First-principles data

crystal & space group & method & result \\
\hline
monoclinic FeNi4Co3 & P2/m, #10 & DFT-PBE & conventional cell volume (Z = 1) 87.91 Å³ \\
Ti5N4 & I4/m & MACE-MPA-0 (machine-learned potential) & unit-cell volume (18 atoms) 193.3 Å³ \\
orthorhombic CuPt4Ta3 & Pmmm, #47 & DFT-PBEsol & unit cell volume (8 atoms) 122.7 Å³; volume per atom 15.34 Å³ \\
NbTiMoSe6 & P3m1 & rVV10 & cell volume (9 atoms) 199.2 Å³; volume per atom 22.14 Å³ \\
SrTe2 & I4/mcm & WC & unit cell volume 405.2 Å³; number of formula units Z 4 \\
monoclinic Mg2Fr4Se3O & Cm, #8 & PET-MAD-S 1.6 (machine-learned potential) & unit cell volume 733.4 Å³; number of atoms in the cell 20 \\
monoclinic Ni5PtFe4 & C2/m, #12 & SevenNet-0 (machine-learned potential) & volume of the unit cell 233.1 Å³; number of atoms in the cell 20 \\
Li3Lu2ScSe6 & P-31m & MACE-MPA-0 (machine-learned potential) & volume of the conventional unit cell 264.0 Å³; number of formula units Z 1 \\
C15 Al2Sc & - & vdW-DF-cx & cell volume V (Z = 8) 432.8 Å³ \\
Nb8Ni3Au & C2/m & DFT-HSE06 & volume of the unit cell 379.3 Å³; number of formula units Z 2 \\
monoclinic K2TeSe3 & P2_1/c, #14 & DFT-r2SCAN & unit cell volume 870.5 Å³; number of formula units Z 4 \\
monoclinic SnHfSrS5 & C2/m, #12 & DFT-r2SCAN & conventional cell volume 3731 Å³; number of atoms in the cell 160 \\